Ga6PAs2Sb3 [Cm]; MACE-MPA-0 (machine-learned potential); cell volume V 625.0 Å³; number of formula units Z 2
monoclinic SiSn [Cm]; DFT-PBEsol; cell volume V 641.9 Å³; number of formula units Z 12
cubic K2SnCl6 [Fm-3m]; PET-MAD-S 1.6 (machine-learned potential); cell volume V (Z = 4) 1001 Å³
orthorhombic nickel chromite [Imma]; r²SCAN+U; cell volume V 289.0 Å³; number of formula units Z 4
orthorhombic HfCoNiSi2 [Cccm]; DFT (LDA); cell volume V (Z = 4) 255.6 Å³
WCr2Be4B4 [I4/mmm]; DFT-r2SCAN; cell volume V 180.6 Å³; number of formula units Z 2; volume per atom 8.210 Å³
La3Ir2 [R-3]; DFT-r2SCAN; cell volume V (hexagonal axes, 45 atoms) 1201 Å³
orthorhombic calcium fluoride; optB88-vdW; cell volume V 150.2 Å³; number of atoms in the cell 12; volume per atom 12.52 Å³
rhombohedral GaSiS [R-3m]; r²SCAN+rVV10; cell volume V (hexagonal axes, 18 atoms) 383.8 Å³
Sr2CuCoO4 [P42/mcm]; DFT-r2SCAN; cell volume V 219.0 Å³; number of formula units Z 2; volume per atom 13.69 Å³
trigonal PbHg2SeTe2 [P3m1]; vdW-DF2; cell volume V (6 atoms) 199.9 Å³
hexagonal perovskite barium nickelate; vdW-DF3-opt2; cell volume V 132.3 Å³; number of formula units Z 2
rhombohedral ZnNi [R-3m]; MS0; cell volume V (hexagonal axes) 219.7 Å³; number of atoms in the cell 18; volume per atom 12.20 Å³
monoclinic Hf2SnS5Se [Cm]; r²SCAN+D3(BJ); cell volume V 420.0 Å³; number of atoms in the cell 18; volume per atom 23.33 Å³
cubic HfTaAl4 [F-43m]; DFT-HSE06; cell volume V 392.1 Å³; number of formula units Z 4; volume per atom 16.34 Å³
hexagonal barium digermanide [P6/mmm]; MACE-MPA-0 (machine-learned potential); cell volume V 88.38 Å³; number of atoms in the cell 3; volume per atom 29.46 Å³
rhombohedral bismuth monoselenide [R-3m]; r²SCAN+D4; cell volume V (hexagonal axes, Z = 12) 697.7 Å³
Cu3AsSeS3 [Cm]; DFT-r2SCAN; cell volume V (Z = 2) 302.1 Å³
orthorhombic B3P2N [Cmcm]; rev-vdW-DF2; cell volume V (24 atoms) 317.9 Å³; volume per atom 13.25 Å³
monoclinic CdAu2Ag6Zn3 [C2/m]; HSE12s; cell volume V 414.3 Å³; number of atoms in the cell 24
trigonal Sc3YIn2Ga3N9 [P31m]; DFT-PBEsol; cell volume V (18 atoms) 202.3 Å³
monoclinic Na3Ag2AuC6 [C2/m]; r²SCAN+SOC; cell volume V 436.9 Å³; number of formula units Z 2; volume per atom 18.20 Å³
monoclinic K2CoZn2O4 [C2/c]; PBE+U; cell volume V 549.0 Å³; number of formula units Z 4
tetragonal ZnMn2PN4 [I-42m]; DFT-r2SCAN; cell volume V 174.4 Å³; number of atoms in the cell 16